Simulation summary

r2SCAN meta-GGA gives Rb10CuAuO4Te2 [I4/mmm] a volume of the unit cell of 1206 Å³, a number of atoms in the cell of 36 and a volume per atom of 33.50 Å³.